Calculated properties

* MgHf2O5 in Cmcm: r2SCAN with HSE06 band edges p-type limit of EF − EV 2.19 eV, n-type doping limit below the CBM 0.74 eV